DFT results

With PET-OMat-S (machine-learned potential), we obtain for ordered Ti2Mo0.5W0.5Al3 (C2/m) (+1.6% strain along [010], no Poisson relaxation) (remark: without LO-TO splitting) a top optical phonon of 343 cm⁻¹.
With r2SCAN+rVV10, we obtain for magnesium (0001) deposited on RbLuO2 (0001), coincidence cell 3 a shortest distance across of 3.98 Å and an interface dipole of 2.46 eV.
With RPA@r2SCAN, we obtain for TaGe (Immm) an energy relative to the P213 structure of 81.21 meV/atom.
With r²SCAN, we obtain for Ti3CuAl2C (Fd-3m) an electrons per atom (filled shells, C 2p) of 3.4 and a band centre from the Fermi level (filled shells, C 2p) of -3.40 eV.
Calculations on PtCu2Zn3 (P-3m1) with r²SCAN yield a width of hyperbolic range of 0.00 eV and a mean interband ε2 from 800 to 2500 nm of 25.
Calculations on Mn2Fe3Zn4 (P-3m1) (12 GPa) with PBEsol yield a density of states within about 0.2 eV of the Fermi level of 0.714 states/eV per atom, a spin polarisation near the Fermi level of -3.02 % and a largest spin moment on one atom of 2.671 μB.
Calculations on NaZnMoO4(OH) (Pnma) with r²SCAN yield a percent change of axes for 1 percent of volume (a) of 0.29, a percent change of axes for 1 percent of volume (b) of 0.41 and a percent change of axes for 1 percent of volume (c) of 0.31.
With r2SCAN with HSE06 band edges, we obtain for antisite Cd on the Cu sublattice (Cd_Cu) in stannite copper cadmium tin selenide (remark: further charges may be stable) a transition level above valence band (+1/0) of 0.60 eV and a transition level below conduction band (+1/0) of 0.00 eV.
With r²SCAN, we obtain for arsenopyrite-type FeAsTe a mean phonon frequency (Fe) of 266 cm-1, a mean phonon frequency (As) of 199 cm-1 and a mean phonon frequency (Te) of 148 cm-1.
Calculations on NiPd3 (Pm-3m) with r²SCAN yield an interband ε2 (0.5 eV) of 76, an interband ε2 (0.75 eV) of 45, an interband ε2 (1 eV) of 39, an interband ε2 (1.25 eV) of 35, an interband ε2 (1.5 eV) of 27 and an interband ε2 (2 eV) of 17.
With r²SCAN, we obtain for Na3Hg2F8 (C2/m) a mean Bader charge (Na) of 0.90 e, a mean Bader charge (Hg) of 1.45 e and a mean Bader charge (F) of -0.70 e.
With SevenNet-0 (machine-learned potential), we obtain for In3NAs2 (P3m1) (uniaxial strain ε = +1.5% along [0001]) a volume of 24.8 Å³ per atom.